Calculated properties

PbB2Se4 in I422 | WC | formation enthalpy -0.28 eV per atom
Si2Te in I-42m, (100) surface | r²SCAN+rVV10 | surface energy per unit area 0.60 J m⁻²